Calculations on Mo3W5 [Cmmm] with PBEsol yield a conventional cell volume of 248.8 Å³ and a number of formula units Z of 2.
Calculations on MoW2Sn6 [C222] with r²SCAN yield a conventional cell volume (Z = 2) of 349.9 Å³.
Calculations on Cr2PSe3Cl3 [Cc] with PBE yield a conventional cell volume (Z = 4) of 881.3 Å³ and a volume per atom of 24.48 Å³.
With HSE06, we obtain for KAlSeS [P1] a conventional cell volume of 469.1 Å³ and a number of formula units Z of 4.